First-principles data

Formula; Space group; Method; Remark; Bulk modulus divided by modulus of rigidity; Longitudinal elastic wave velocity (v_l) [km s⁻¹]; Shear-wave speed c_s [km s⁻¹]; Average speed of sound [km s⁻¹]; Debye temperature T_D [K]; Minimum lattice thermal conductivity κ_min [W/m-K]
SrLaGa3O7; Cmm2; r2SCAN; -; 2.30; 5.69; 2.99; 3.34; 409; 1.1
V2Ni3Ga; Cmmm; r2SCAN; metallic, and in good metals electrons carry most of the heat; 2.54; 5.94; 3.02; 3.38; 438; 1.3
Ag2MgGeS4; I-4; r2SCAN; -; 3.71; 4.48; 2.00; 2.25; 238; 0.59
La5Ir19P12; P-62m; r2SCAN; metallic, and in good metals electrons carry most of the heat; 2.78; 4.83; 2.38; 2.67; 317; 0.85
sodalite-type Cd4Al6O12Te; -; r2SCAN; -; 3.17; 5.96; 2.81; 3.16; 376; 1.0
Cs2Au2ZrTe4; C222; r2SCAN+rVV10; -; 1.79; 2.66; 1.50; 1.67; 152; 0.30
CuAg2ZnGa; Imm2; r2SCAN; metallic, and in good metals electrons carry most of the heat; 3.39; 4.03; 1.85; 2.09; 249; 0.69
MgHg3S4; P-43m; r2SCAN+rVV10; -; 4.28; 3.57; 1.51; 1.70; 174; 0.43
La4Cu4O4Se3S; P4mm; r2SCAN; -; 2.08; 4.55; 2.46; 2.75; 313; 0.77
CaMoF5; P2_1/c; r2SCAN+U; -; 1.91; 4.48; 2.49; 2.77; 331; 0.85
La3Al2CrO9; P-3m1; r2SCAN+U; -; 1.56; 7.64; 4.49; 4.98; 664; 1.9
PuIr2Si2; P4/nmm; r2SCAN; metallic, and in good metals electrons carry most of the heat; 2.66; 4.57; 2.29; 2.56; 298; 0.77
Co2MnO6; P-1; r2SCAN+U+rVV10; -; 1.69; 5.41; 3.11; 3.45; 476; 1.4
C3H10Cu2N14; P-1; r2SCAN+rVV10; -; 2.51; 3.58; 1.82; 2.04; 283; 0.87
RbScSnBr6; P312; r2SCAN+rVV10; -; 3.98; 2.30; 1.00; 1.13; 101; 0.22
FeGe2F6; C2/c; r2SCAN+U+rVV10; -; 1.76; 3.19; 1.81; 2.01; 247; 0.64